Calculated properties

With PET-OMat-S (machine-learned potential), we obtain for Co2PtNi8 (C2/m) a unit cell volume of 248.1 Å³ and a number of atoms in the cell of 22.
Calculations on Ba3As2S8 (P-3m1) with r²SCAN yield a conventional cell volume of 351.6 Å³, a number of atoms in the cell of 13 and a volume per atom of 27.04 Å³.
With HSE06, we obtain for Li2Cd2In2Te5Se (P1) a volume of the conventional unit cell of 391.4 Å³ and a number of formula units Z of 1.
Calculations on Ca10N4Se3S (P1) with SevenNet-0 (machine-learned potential) yield a unit-cell volume (18 atoms) of 396.8 Å³ and a volume per atom of 22.04 Å³.
Calculations on Si2CGe (R3m) with GGA-PBE yield a cell volume (hexagonal axes, 12 atoms) of 186.0 Å³.
Calculations on CdSe2O5 (C2/c) with GGA-PBEsol yield a unit cell volume of 479.6 Å³ and a number of atoms in the cell of 32.
Calculations on ReMoO6 (Cmmm) with r²SCAN yield a volume of the conventional unit cell (48 atoms) of 703.2 Å³ and a volume per atom of 14.65 Å³.
Calculations on Pd2TeO6 (P312) with HSE06 yield a unit cell volume of 105.8 Å³ and a number of formula units Z of 1.